| Formula | Symmetry | System | Functional | Remark | Result | experiment |
|---|---|---|---|---|---|---|
| CdBeTe2 (cadmium beryllium telluride) | No. 31 | - | r2SCAN with spin–orbit coupling | - | undoped Seebeck coefficient (900 K) -206 μV/K | - |
| intermetallic NiCu2Al2 | No. 15 | - | DFT (r2SCAN) | - | electrons per atom (filled shells, Ni 3d) 9.0; band centre from the Fermi level (filled shells, Ni 3d) -2.12 eV; electrons per atom (filled shells, Cu 3d) 9.7; band centre from the Fermi level (filled shells, Cu 3d) -3.80 eV; electrons per atom (filled shells, Al 3p) 2.6; band centre from the Fermi level (filled shells, Al 3p) -4.38 eV | - |
| LaY2ScSe6 | R3 | at 300 K | r2SCAN+rVV10 | - | frequency below which heat is carried (50%) 28 cm-1; frequency below which heat is carried (90%) 107 cm-1 | - |
| KIr4O8 (potassium iridium oxide) | No. 87 | - | DFT (PBEsol) | - | shear modulus 33 GPa; Young's modulus 91 GPa | - |
| La2NiSn3 | Pmm2 | - | DFT (r2SCAN) | - | wavelength (dip in reflectance) 400 nm; reflectance (dip in reflectance) 42 % | - |
| BaPbF6 (barium lead fluoride) | No. 148 | - | DFT (r2SCAN) | - | field gradient Vzz (Ba) 5.92 ×10²¹ V/m²; field gradient's asymmetry (Ba) 0.00; quadrupole coupling size (Ba) 33.8 MHz; highest NQR line (Ba) 16.9 MHz; field gradient Vzz (Pb) -14.7 ×10²¹ V/m²; field gradient's asymmetry (Pb) 0.00 | - |
| YZrAs2 (yttrium zirconium arsenide) | No. 166 | - | DFT (r2SCAN) | - | field gradient Vzz (As) -0.59 ×10²¹ V/m²; field gradient's asymmetry (As) 0.00; quadrupole coupling size (As) 4.45 MHz; highest NQR line (As) 2.23 MHz | - |
| intermetallic Ba2InSn3 | No. 69 | - | DFT (r2SCAN) | - | plasma frequency 3.36 eV; rms Fermi velocity 5.15 ×10⁵ m/s; resistivity times mean free path 24.7 ×10⁻¹⁶ Ω m²; lowest plasma frequency 1.78 eV; highest plasma frequency 4.72 eV; resistivity times mean free path along best axis 13.9 ×10⁻¹⁶ Ω m² | - |
| monoclinic ZnSiO3 pyroxene | - | zinc 2p3/2 core state | hybrid DFT (HSE06) | - | binding energy from the valence band top 1016.28 eV | - |
| SrBi2O6 (strontium bismuth oxide) | No. 162 | - | DFT (PBEsol) | - | lowest optical phonon at the zone centre (negative if imaginary) 80.80 cm⁻¹ | - |
| Ba2Te3O10 | No. 12 | - | DFT (r2SCAN) | - | gap slope with pressure -148 meV/GPa; calculated gap slope with log volume 7.25 eV; calculated least direct gap slope with log volume 6.85 eV; hydrostatic bulk modulus 49.0 GPa | - |
| MgSe (magnesium selenide) | No. 160 | free holes | r2SCAN with spin–orbit coupling | - | highest power factor over relaxation time (300 K) 8.6 ×10¹⁰ W/(m K² s); highest power factor over relaxation time (600 K) 20 ×10¹⁰ W/(m K² s); highest power factor over relaxation time (900 K) 35 ×10¹⁰ W/(m K² s) | - |
| intermetallic Nb6PdGa | No. 200 | - | DFT (r2SCAN) | the magnetic order is undecided | largest atomic moment 0.16 μB; magnetisation 0.15 T; size of the spin polarisation at Fermi level 18 %; lead of parallel spins over the best other order 3 meV per magnetic atom | - |
| intermetallic VCo2Pt6 | No. 69 | - | r2SCAN with spin–orbit coupling | - | orbital moments (spins along c, V) 0.061 μB; orbital moments (spins along a, V) 0.064 μB | - |
| Zn2MgSSe2 | No. 156 | in the MgCd2SSe2 lattice | DFT (LDA) | - | calculated smallest direct gap 0.998 eV | - |
| MgS2 | Pa-3 | -2% biaxial strain in the (001) plane | evGW@r2SCAN | - | calculated smallest direct gap 4.691 eV | - |
| Na2SrCeTe4 | P2/m | - | r2SCAN+rVV10 | - | distance to the next valence band 0.00 eV | - |
| aragonite-type PbCO3 | - | F substituting for O, Wyckoff 8d, x = 0.09, y = 0.04, z = 0.82, optimal growth conditions for forming this defect | r2SCAN with HSE06 band edges | - | formation energy with Fermi level at valence band top (charge +1) -1.20 eV; formation energy with Fermi level at valence band top (charge 0) 2.40 eV; formation energy with Fermi level at valence band top (charge -1) 5.14 eV | - |
| Ti2Ni2SnSb (titanium nickel tin antimonide) | No. 122 | - | DFT (r2SCAN) | - | permittivity at 633 nm (ε1) 20; permittivity at 633 nm (ε2) 21 | - |
| Mg2Ba6Li4NF17(010) surface | No. 65 | - | DFT (r2SCAN) | - | surface semilocal ionisation energy 3.04 eV; surface semilocal electron affinity 0.90 eV | - |
| ZrSi2 (zirconium silicide) | No. 63 | - | HSE12s | - | calculated band gap 0.0 eV | band gap 0 eV (metallic, no gap) |
| Al2O3 | R3m | - | DFT (r2SCAN) | - | mean Bader basin volume (Al) 3.3 Å³; mean Bader basin volume (O) 12.8 Å³ | - |
| HfVI6 (hafnium vanadium iodide) | No. 12 | - | r2SCAN+D3(BJ) | - | shortest distance from Hf to its first shell of neighbours 2.841 Å; longest distance from Hf to its first shell of neighbours 2.841 Å | - |
| TiAsH | No. 216 | - | rVV10 | - | volume 16 Å³/atom | - |